First-principles data

We ran DFT-r2SCAN on Mg2YCo2 (I4/mmm) (remark: another spin order may be lower) and found that its total spin moment is 2.66 μB/formula unit. We ran DFT-r2SCAN on CaCu5-type Cu₅Sr and found that its total spin moment is 0.00 μB/formula unit. When Au₅Cs₄Rb (I4/m, No. 87) is calculated with DFT-r2SCAN, the magnetic moment is 0.00 μB per formula unit. We ran DFT-r2SCAN on MoNi₂P₄W (P6̄m2, No. 187) and found that its net moment per formula unit is 0.00 μB. When B₆Co₁₂La (R3̄m, No. 166) is calculated with DFT-r2SCAN, the total magnetic moment per formula unit is 9.56 μB. We ran r2SCAN+rVV10 on O₅RhTiY (Pbam, No. 55) and found that its total magnetic moment is 0.00 μB/formula unit. When Mg₂Pd₂Sn (P3̄m1, No. 164) is calculated with DFT-r2SCAN, the magnetic moment is 0.00 μB per formula unit. When Cu₃LaPt₂ (P6/mmm, No. 191) is calculated with DFT-r2SCAN, the total spin moment is 0.00 μB/formula unit. We ran r2SCAN+rVV10 on As₄Ga₄HgSe (R3m, No. 160) and found that its magnetic moment is 0.00 μB/formula unit. When Br₂CuSbSr₂ (R3m, No. 160) is calculated with r2SCAN+rVV10, the magnetic moment is 0.00 μB/formula unit. We ran DFT (LDA) on Mn₂N (Pnnm, No. 58) (remark: another spin order may be lower) and found that its M_tot is 3.73 μB per formula unit. We ran DFT-r2SCAN on Al₃Fe₃Mn₂ (Immm, No. 71) and found that its net moment is 13.74 μB/formula unit. We ran r2SCAN+U on Br₄MnV (P2₁/c, No. 14) and found that its magnetic moment is 0.00 μB per formula unit. When AsZn (Pbca, No. 61) is calculated with r2SCAN+D4, the magnetic moment is 0.00 μB per formula unit. We ran DFT-PBEsol on TlBa2PbO6 (Fm-3m) and found that its magnetic moment per formula unit is 0.00 μB. We ran DFT-r2SCAN on Ba2Ru3O10 (C2/m) and found that its M_tot is 0.09 μB per formula unit. When H₆LiMgPd (F4̄3m, No. 216) is calculated with DFT-r2SCAN, the total magnetic moment per formula unit is 0.00 μB. We ran DFT-r2SCAN on YRu4Si2 (P42/mnm) and found that its net magnetic moment is 0.00 μB per formula unit. We ran r2SCAN+rVV10 on MnSb₂Sr (P4/nmm, No. 129) and found that its magnetic moment is 0.00 μB/formula unit. We ran DFT-PBEsol on Ag₂MnPbSe₄ (I4̄2m, No. 121) (remark: doubtful: it relaxed to a cell whose proportions differ from the given one's by over 8%; another spin order may be lower) and found that its net moment is 3.04 μB/formula unit. When CoK₂Se₂ (Ibam, No. 72) is calculated with DFT-PBE (remark: not the ground state), the total magnetic moment is 2.99 μB per formula unit. When Au₄PbRb (F4̄3m, No. 216) is calculated with DFT-r2SCAN, the total spin moment is 0.00 μB/formula unit. When BaCaPt (I4/mmm, No. 139) is calculated with DFT-PBE, the total spin moment is 0.00 μB per formula unit. When Au₉Lu₅Rh (I4mm, No. 107) is calculated with DFT-r2SCAN, the magnetic moment is 0.00 μB/formula unit.